B1 LaS by PET-OMAD-S (machine-learned potential) => volume of the conventional unit cell (Z = 4) 197.6 Å³
In3PAsSb (P3m1) by r²SCAN => cell volume V 713.1 Å³, number of atoms in the cell 24, volume per atom 29.71 Å³
Sc2SnTe4 (Pnma) by r²SCAN+rVV10 => cell volume (Z = 4) 843.1 Å³
Pt2Si (I4/mmm) by r²SCAN+D3(BJ)-ATM+SOC => unit cell volume 91.78 Å³, number of atoms in the cell 6, volume per atom 15.30 Å³
TlSrO3 (Pm-3m) by r²SCAN => volume of the conventional unit cell (Z = 1) 75.68 Å³, volume per atom 15.14 Å³
MgAsTe (Pmn2_1) by r²SCAN => unit cell volume 154.7 Å³, number of atoms in the cell 6
scheelite-type NaIO4 (I41/a) by B3LYP => volume of the unit cell 358.8 Å³, number of atoms in the cell 24, volume per atom 14.95 Å³
IrRhHfLu (F-43m) by LDA => conventional cell volume (Z = 4) 272.6 Å³